{"formula": "MgZrBi", "sg": "P4/nmm", "xc": "Meep, on r2SCAN+rVV10", "dense L/S contrast of the mask [%]": 91.7, "best focus (BF) difference between two pitches on the photomask [nm]": 14.1}
{"formula": "Co3Fe2Si", "sg": "Cmmm", "xc": "Meep, on r2SCAN", "dense L/S contrast of the mask [%]": 97.3, "best focus (BF) difference between two pitches on the photomask [nm]": 5.9}